Simulation summary

* TiTaSi2 [#123]: MACE-MPA-0 (machine-learned potential) E_form -0.33 eV/atom
* H6Si2O [P21]: r2SCAN+D4 calculated density 1.24 g/cm³, energy above the convex hull of competing phases 55 meV atom⁻¹
* CuAu3S2 [#15]: r2SCAN meta-GGA theoretical smallest valence-to-conduction band separation at the same k-point 1.97 eV
* Li2PtCl6 [#225]: PET-OMat-S (machine-learned potential) lowest ω_opt(Γ) (< 0 if imaginary) -188.5 cm⁻¹